Calculated properties

At the r2SCAN level, argon in an interstitial position (Ar_{i}) in Ga4Zn7Y3 (space group C2/m) (remark: with the framework broken) shows a binding energy of a single interstitial Ar atom of -4.99 eV.